First-principles data

DFT-r2SCAN run on Pt2Rh5 (space group I4/mmm), (100) surface plane, film thickness 4.0 Å finished: electronic DOS in a window of about ±0.2 eV centered on the Fermi energy = 2.083 states/eV per atom
DFT-r2SCAN run on Al3Sc2Zn3 (space group Amm2) finished: elastic shear modulus = 43.4 GPa, E-modulus = 112 GPa, ν = 0.29, density ρ = 4.59 g cm⁻³, bulk modulus (K) = 88.3 GPa, elastic anisotropy (universal index) = 0.05
DFT-r2SCAN run on Tl2RaGeTe4 (space group P21/c), (10-1) surface finished: surface energy γ = 0.15 J/m²
TASK run on spinel GeNi2O4, P = 5 GPa finished: largest on-site spin moment = 1.716 μ_B [experimental value: GeNi2O4 (cubic, Fd-3m) at ambient pressure: ordered moment 2.2 μB (for Ni, 4.2 K)]
DFT-r2SCAN run on Al4BaGa3 (space group P4/mmm) (remark: doubtful) finished: electronic DOS in a window of about ±0.4 eV centered on the Fermi energy = 0.234 states/eV per atom
DFT-r2SCAN run on AgS2Y (space group Pnma) finished: mean Ag Bader volume = 20.9 Å³, mean Y Bader volume = 14.5 Å³, mean S Bader volume = 27.9 Å³
DFT-r2SCAN run on BGe2Li2Ru2 (space group Cmcm) finished: V/N = 12.7 Å3/atom
DFT-r2SCAN run on CaBiTeO6 (space group P-31c) finished: elastic shear modulus = 43.9 GPa, E-modulus = 114 GPa, ν = 0.29, density ρ = 6.08 g cm⁻³, bulk modulus (K) = 80.1 GPa, elastic anisotropy (universal index) = 0.66